DFT results

formula	symmetry	method	net moment per magnetic atom with spins free to turn [μB]
YMoO3	No. 62	r2SCAN+U	0.00